[WC] chalcostibite CuS₂Sb: volume of the unit cell (Z = 4) = 327.9 Å³
[r2SCAN] AlAsSeZn (space group No. 31): unit cell volume (Z = 2) = 182.2 Å³
[rev-vdW-DF2] Mo₃Se₂Te₆Ti (space group No. 156): unit cell volume (Z = 1) = 293.7 Å³
[r2SCAN] Al₅GaInP₄Sb₃ (space group No. 8): volume of the conventional unit cell (28 atoms) = 688.5 Å³
[r2SCAN] CuTaTi (space group No. 129): cell volume (Z = 2) = 93.38 Å³
[PBE] C₂LaNb (space group No. 123): cell volume (Z = 1) = 59.78 Å³
[PBEsol] Al₃CuY₂ (space group No. 8): volume of the unit cell = 237.6 Å³, number of atoms in the cell = 12, volume per atom = 19.80 Å³
[LDA] Al5P2Sb3 (space group I-4m2): cell volume = 494.9 Å³, number of formula units Z = 2
[AM05] B2 YMg (space group Pm-3m): unit cell volume (Z = 1) = 53.59 Å³, volume per atom = 26.80 Å³
[r2SCAN] NOP₂ScThZr (space group No. 160): conventional cell volume (hexagonal axes, Z = 3) = 366.9 Å³
[r2SCAN] Ag₂In₃Mg (space group No. 115): volume of the conventional unit cell (6 atoms) = 140.5 Å³, volume per atom = 23.41 Å³
[r2SCAN+rVV10] Se₃Sn₂ (space group No. 164): conventional cell volume = 130.7 Å³, number of atoms in the cell = 5, volume per atom = 26.13 Å³
[r2SCAN] CdO₂Zn (space group No. 166): unit-cell volume (hexagonal axes) = 135.7 Å³, number of atoms in the cell = 12, volume per atom = 11.31 Å³
[LDA] ZrRhPdCu (space group Pmmm): volume of the conventional unit cell (4 atoms) = 57.50 Å³
[PBEsol] MnNi2AuN (space group P4/mmm): unit cell volume = 56.11 Å³, number of formula units Z = 1
[PBEsol] NbPd (space group No. 123): unit cell volume (2 atoms) = 31.50 Å³
[r2SCAN] FeH₅Lu (space group No. 63): cell volume V (28 atoms) = 205.0 Å³, volume per atom = 7.320 Å³
[PBEsol] As₄In₇PSb₂ (space group No. 160): conventional cell volume (hexagonal axes, Z = 3) = 1242 Å³
[HSE06+D3] hexagonal GaTe (space group P63/mmc): unit cell volume = 230.5 Å³, number of formula units Z = 4
[MS0] Cl₆InK₄Tl (space group No. 12): volume of the unit cell (24 atoms) = 770.3 Å³, volume per atom = 32.09 Å³
[SevenNet-0 (machine-learned potential)] CoPtRu₂Si₈ (space group No. 166): unit cell volume (hexagonal axes, 36 atoms) = 529.8 Å³
[r2SCAN] Rh₅Si₃ (space group No. 55): volume of the conventional unit cell (Z = 2) = 211.5 Å³
[PBE] Cu₄KSe₃ (space group No. 123): unit-cell volume (8 atoms) = 160.5 Å³
[r2SCAN] ClF₆Na (space group No. 148): unit cell volume (hexagonal axes, 24 atoms) = 300.7 Å³